{"formula": "tristrontium tungstate", "sg": "P21/c", "xc": "r²SCAN", "mean on-site force constant Φii of Sr [N/m]": 125, "mean on-site force constant Φii of W [N/m]": 575, "mean on-site force constant Φii of O [N/m]": 184}
{"formula": "Zr5Fe2Bi", "sg": "I4/mcm", "xc": "r²SCAN", "electronic density of states at the Fermi level N(EF) [per eV per atom]": 0.77}